Simulation summary

compound & symmetry & functional & unit-cell volume [Å³] & number of formula units Z & volume per atom [Å³] \\
\hline
monoclinic Ti₂WS₄Se₂ & Cm, monoclinic & r2SCAN+D3(BJ) & 348.5 & 2 & 19.36 \\